First-principles data

Sr2Zn2In3 in Cmcm
functional: r2SCAN
reflectivity for light of wavelength 450 nm: 62 %
reflectivity for light of wavelength 550 nm: 61 %
reflectivity for light of wavelength 633 nm: 58 %
reflectivity for light of wavelength 650 nm: 58 %